Simulation summary

KNbO3/SrZrO3 on KNbO3(001) by a dielectric-dependent hybrid + SOC -> valence band offset (KNbO3 relative to SrZrO3) 0.453 eV, theoretical bandgap of KNbO3 2.889 eV, theoretical bandgap of SrZrO3 5.905 eV
InxAl1−xAs (x = 0.0625)/In0.5625Al0.4375As0.375P0.625 heterojunction, pseudomorphic on GaAs(110) by HSE06 + SOC -> valence band offset (In0.0625Al0.9375As relative to In0.5625Al0.4375As0.375P0.625) -0.117 eV, theoretical bandgap of In0.0625Al0.9375As 1.897 eV, theoretical bandgap of In0.5625Al0.4375As0.375P0.625 1.736 eV